Calculated properties

With PBEsol+DMFT, we obtain for HfMo<sub>3</sub>C<sub>2</sub>N<sub>2</sub> (P3m1) a γ of 6.976 mJ/(mol K²).
Calculations on BaAg<sub>2</sub>GeSe<sub>2</sub>S<sub>2</sub> (C2) with r2SCAN+rVV10 yield a C<sub>V</sub>,m at 50 K of 87.2 J/(mol K), a C<sub>V</sub>,m at 100 K of 139.2 J/(mol K), a C<sub>V</sub>,m at 200 K of 176.8 J/(mol K), a C<sub>V</sub>,m at 298 K of 188.0 J/(mol K), a C<sub>V</sub>,m at 600 K of 196.8 J/(mol K) and a C<sub>V</sub>,m at 1000 K of 198.4 J/(mol K).
With r²SCAN, we obtain for YS2 (P21/c) a C<sub>V</sub>,m at 50 K of 14.7 J/(mol K), a C<sub>V</sub>,m at 100 K of 39.3 J/(mol K), a C<sub>V</sub>,m at 200 K of 61.5 J/(mol K), a C<sub>V</sub>,m at 298 K of 68.1 J/(mol K), a C<sub>V</sub>,m at 600 K of 73.2 J/(mol K) and a C<sub>V</sub>,m at 1000 K of 74.1 J/(mol K).
With PBEsol+DMFT, we obtain for Nb<sub>3</sub>Ta<sub>2</sub>Mo (Amm2) a γ of 18.354 mJ/(mol K²).
Calculations on MnCu<sub>4</sub>Al<sub>5</sub> (P4/mmm) with PBEsol+DMFT yield a γ of 28.48 mJ/(mol K²).
Calculations on Sc2S5 (Imm2) with PET-MAD, harmonic, at constant volume, on a structure that the potential relaxed and DFT didn't yield a harmonic phonon heat capacity at 298 K calculated with a machine-learned potential of 156.8 J/(mol K).
With r²SCAN, we obtain for HfZrSnC (P6<sub>3</sub>mc) a ΔE<sub>hull</sub> of 8 meV/atom, a cohesive energy of 6.59 eV atom⁻¹, a DOS at the Fermi level of 0.39 per eV per atom, a bare Sommerfeld coefficient of 3.72 mJ/(mol K²), a ρ of 9.39 g/cm³ and a formation enthalpy with spin-orbit coupling of -0.858 eV atom⁻¹.
Calculations on the La<sub>3</sub>Co<sub>3</sub>Bi(0001) surface (P6<sub>3</sub>/m) (6.3 Å slab) with PBEsol+DMFT yield a γ of 24.115 mJ/(mol K²).
With r²SCAN, we obtain for MnAuSe4 (P2/m) a ΔE<sub>hull</sub> of 31 meV/atom, a cohesive energy of 3.14 eV atom⁻¹, a DOS at the Fermi level of 0.23 per eV per atom, a bare Sommerfeld coefficient of 3.30 mJ/(mol K²), a ρ of 6.75 g/cm³ and a formation enthalpy with spin-orbit coupling of -0.354 eV atom⁻¹.
Calculations on cubic BaMoO<sub>3</sub> (-0.5% uniaxial strain parallel to [001]) with PBEsol+DMFT yield a γ of 8.280 mJ/(mol K²).
With r²SCAN, we obtain for Hf<sub>2</sub>PtAu<sub>6</sub> (C2/m) a ΔE<sub>hull</sub> of 100 meV/atom, a cohesive energy of 4.80 eV atom⁻¹, a DOS at the Fermi level of 0.36 per eV per atom, a bare Sommerfeld coefficient of 7.65 mJ/(mol K²), a ρ of 17.91 g/cm³ and a formation enthalpy with spin-orbit coupling of -0.485 eV atom⁻¹.
With PBEsol+DMFT, we obtain for CuC2N2Se2 (P-1) (on the lattice of CuC2N2S2) a γ of 12.320 mJ/(mol K²).